Calculations on tetragonal SnBi2Te4 (space group I-4m2) with GFN1-xTB (tight binding) yield a unit cell volume of 424.3 Å³ and a number of atoms in the cell of 14. Calculations on tetragonal Pb2RuNbO6 (space group P4/mmm) with SevenNet-l3i5 (machine-learned potential) yield a unit cell volume (10 atoms) of 134.0 Å³. Calculations on orthorhombic K2PdSe2 (space group Cmc21) with MACE-MPA-0 (machine-learned potential) yield a unit cell volume (20 atoms) of 579.1 Å³ and a volume per atom of 28.95 Å³. Calculations on tetragonal Al3N2P (space group I-4m2) with HISS yield a unit cell volume of 155.7 Å³ and a number of atoms in the cell of 12. Calculations on Li3MgTl4 (space group P-4m2) with GGA-PBEsol yield a unit-cell volume of 180.4 Å³ and a number of atoms in the cell of 8. With r²SCAN, we obtain for K3IrF7 (space group Cm) a unit cell volume (22 atoms) of 369.4 Å³. With GGA-PBEsol, we obtain for monoclinic La4Ni3Pt3Mn2Si8 (space group C2) a cell volume V (Z = 2) of 670.2 Å³ and a volume per atom of 16.75 Å³. With SevenNet-l3i5+D3(BJ) (machine-learned potential), we obtain for rhombohedral CsIO3 (space group R3m) a unit-cell volume (hexagonal axes, Z = 3) of 311.6 Å³. Calculations on monoclinic WC3O8 (space group C2) with MACE-MPA-0 (machine-learned potential) yield a unit-cell volume (24 atoms) of 232.9 Å³ and a volume per atom of 9.704 Å³. Calculations on trigonal Ca2H2O2ClBr (space group P3m1) with GGA-PBEsol yield a unit-cell volume (8 atoms) of 129.0 Å³ and a volume per atom of 16.13 Å³. Calculations on Cs2UO4 (space group I4/mmm) with r²SCAN yield a cell volume V (14 atoms) of 290.4 Å³ and a volume per atom of 20.74 Å³. Calculations on rhombohedral ordered InSe0.5S0.5 (space group R3m) with DFT-LDA yield a cell volume V (hexagonal axes) of 278.0 Å³, a number of atoms in the cell of 12 and a volume per atom of 23.17 Å³. Calculations on triclinic La2SiO4(CO3) (space group P-1) with r²SCAN yield a conventional cell volume of 283.6 Å³ and a number of atoms in the cell of 22. Calculations on monoclinic K3LiIrO4 (space group C2/c) with r²SCAN yield a volume of the conventional unit cell of 587.2 Å³, a number of atoms in the cell of 36 and a volume per atom of 16.31 Å³. With r²SCAN, we obtain for trigonal Li4Zn2F9 (space group P-3c1) a unit cell volume (Z = 2) of 295.2 Å³. Calculations on cubic BaY2O4 (space group Fd-3m) with HSE yield a volume of the unit cell (56 atoms) of 978.7 Å³. Calculations on tetragonal ordered Al0.8Ga0.2 (space group I4/m) with r²SCAN yield a conventional cell volume (10 atoms) of 161.3 Å³. Calculations on tetragonal CsPbCl3 (space group I4/mcm) with HSE yield a cell volume of 721.9 Å³ and a number of atoms in the cell of 20. Calculations on LaCN2Br (space group P21/m) with AM05 yield a unit cell volume of 166.9 Å³ and a number of formula units Z of 2. With r²SCAN+SOC, we obtain for tetragonal TiZr2Al (space group I4/mmm) a volume of the unit cell of 157.6 Å³, a number of formula units Z of 2 and a volume per atom of 19.70 Å³. Calculations on KYHf2O6 (space group I-42m) with GGA-PBEsol (remark: doubtful) yield a unit cell volume of 260.0 Å³ and a number of atoms in the cell of 20. Calculations on hexagonal ZnSnN2 (space group P-6m2) with PBE+D3 yield a unit cell volume (4 atoms) of 55.29 Å³ and a volume per atom of 13.82 Å³. With BLYP+D3(BJ), we obtain for KLaSn2O6 (space group P4/mmm) a unit cell volume of 140.0 Å³, a number of formula units Z of 1 and a volume per atom of 14.00 Å³. With GGA-PBEsol, we obtain for Al (space group Pa-3) a volume of the conventional unit cell of 135.0 Å³, a number of atoms in the cell of 8 and a volume per atom of 16.88 Å³.